Calculated properties

## Ta2MgN4 (Cmcm), Zn interstitial defect (Zn_i)
the study of a defect (r2SCAN, against HSE06's band edges) results
formation energy of the defect with the Fermi level at mid-gap, under growth conditions that favour it: 1.41 eV
interstitial formation energy at mid-gap (elemental reference): 1.41 eV

## NiHfGe (F-43m), temp. 600 K
DFT (r2SCAN) results
wavenumber below which vibrational modes carry 50% of the heat current: 62 cm^-1
wavenumber below which vibrational modes carry 90% of the heat current: 117 cm^-1

## RhSc2Na3O6 (C2/m)
DFT (r2SCAN) results
electric field gradient Vzz at Sc: 1.89 ×10²¹ V/m²
Sc quadrupolar asymmetry parameter ηQ: 0.03
absolute value of the nuclear quadrupole coupling constant of scandium: 10.0 MHz
highest Sc NQR frequency: 2.15 MHz
electric field gradient Vzz at Rh: -3.99 ×10²¹ V/m²
Rh quadrupolar asymmetry parameter ηQ: 0.03

## Zn2Cd3MgS6, (10-10) film, ~12 Å thick ({11-20} of the parent hexagonal lattice), outermost S replaced by Te
hybrid DFT (HSE06) results
electron affinity: 3.4 eV

## IrCr4V5 (P4/mmm)
DFT (r2SCAN) results
color coordinate L*: 80
redness (a*): 0.00
colour coordinate b*: -2
C* value in CIELAB color space: 2

## SnGa12Mg6 (R-3)
DFT (r2SCAN) results
absorption cross section per unit volume of a small sphere in water from 400 to 700 nm: 7.1 μm²/μm³
absorption cross section per unit volume of a small sphere in water from 700 to 1350 nm: 1.8 μm²/μm³

## rock-salt RbF (Fm-3m), on the r2SCAN structure
LAK results
theoretical smallest direct band-gap energy Eg,dir: 6.24 eV
measured: band gap = 10.0 eV (cubic NaCl)

## RbCoF3 (Pm-3m)
r2SCAN+U results
E above hull: 0.0 meV per atom
density: 4.77 g cm⁻³
measured: density = 4.76 g/cm³ (perovskite)

## AgSrBr2Cl (P2_1/m)
r2SCAN+rVV10 results
E above hull: 85 meV per atom
cohesive energy (E_coh): 3.60 eV per atom
density: 4.56 g cm⁻³

## CaZrSiO5 (C2/c)
DFT (r2SCAN) results
density: 3.88 g cm⁻³

## Ca4GeN4 (P-1)
DFT (r2SCAN) results
volume: 15 Å³ per atom

## L10 CuNi, temp. 600 K
DFT (r2SCAN) results
size of cubic forces relative to harmonic forces in per cent for classical thermal motion: 24
% of heat-carrying phonon scattering from 4ph processes: 22
coherence contribution to lattice thermal conductivity in percent: 2

## Ga2Te2Se (Cc)
r2SCAN+rVV10 shifted to the HSE06 gap results
static refractive index n(0): 2.85
high-frequency dielectric constant: 8.10
RI at 589 nm: 3.25
static electronic birefringence: 0.051
Δn at 589 nm: 0.143
direct absorption onset at α = 1 μm⁻¹: 2.21 eV

## Ru2BaC2 (Fddd)
DFT (r2SCAN) results
average interband ε₂ between 800 and 2500 nm: 19

## MnZnTe2 (P-4m2)
r2SCAN+rVV10 results
E above hull: 21 meV per atom
cohesive energy (E_coh): 3.07 eV per atom
density: 5.30 g cm⁻³
formation energy with SOC: -0.520 eV per atom

## AlMg14CuO16 (P4/mmm), temp. 300 K
DFT (r2SCAN) results
size of cubic forces relative to harmonic forces in per cent for classical thermal motion: 13
% of heat-carrying phonon scattering from 4ph processes: 9

## TaMnIrAl (F-43m)
DFT (r2SCAN) results
maximum thickness-shear electromechanical coupling coefficient k²: 2.2 %
maximum effective transverse piezoelectric coefficient e31,f: 1.26 C/m2
highest figure of merit for piezoelectric energy harvesting: 3.8 GPa

## Mn (C2/m)
DFT (r2SCAN) results
mean atoms-in-molecules (AIM) charge on Mn: 0.00 e

## scheelite-type sodium technetate(VII)
DFT (r2SCAN) results
absolute value of the nuclear quadrupole coupling constant of technetium: 9.34 MHz
highest Tc NQR frequency: 1.56 MHz
electric field gradient Vzz at O: 4.03 ×10²¹ V/m²
O quadrupolar asymmetry parameter ηQ: 0.26
absolute value of the nuclear quadrupole coupling constant of oxygen: 2.49 MHz
highest O NQR frequency: 0.738 MHz

## Fe2(OH)3Cl (iron(II) hydroxychloride) (C2/m), (11-1) face, terminated by Cl over OH and, on the other side, terminated by O2H2 over 2 Fe
r2SCAN+U results
mean E_surf: 0.41 J m-2
half the trace of the mean surface stress tensor (tensile positive): 0.6 N/m

## ZnP2 (zinc diphosphide) (Pna2_1), (100) face, terminated by Zn over P
DFT (r2SCAN) results
tensile surface stress τ averaged over in-plane directions: -0.2 N/m

## Mg4Rh2Cu (R-3m)
DFT (r2SCAN) results
Re(ε) at 633 nm: -11
imaginary part of the dielectric constant at a wavelength of 633 nm: 16

## Li8CeO6 (R-3), electrons
r2SCAN + SOC results
remark: The electrons are so heavy that they may hop rather than move in bands, which the calculation assumes
Seebeck coefficient (1e+18 cm⁻³ doping, 600 K): -833 uV/K
Seebeck coefficient (1e+19 cm⁻³ doping, 600 K): -634 uV/K
Seebeck coefficient (1e+20 cm⁻³ doping, 600 K): -436 uV/K
Seebeck coefficient (1e+21 cm⁻³ doping, 600 K): -233 uV/K

## Mn6ScSi6 (P6/mmm)
DFT (r2SCAN) results
Sc 3d partial density of states at the Fermi level per eV per Sc atom: 0.20
Mn 3d partial density of states at the Fermi level per eV per Mn atom: 0.32
Si 3p partial density of states at the Fermi level per eV per Si atom: 0.070